First-principles data

PET-OMat-S+D3(BJ) (machine-learned potential) predicts that Cu2O (Pn-3m) (under +4.5% shear between [110] and [001]) has a lowest optical phonon at the zone centre (negative if imaginary) of 48.58 cm⁻¹.